Calculations on a neutral Cs-on-Rb antisite in CsRbCd2P2 (space group P-3m1) (24-atom cell, from the pure elements) with PET-OMat-S (machine-learned potential) yield a formation enthalpy of 0.07 eV.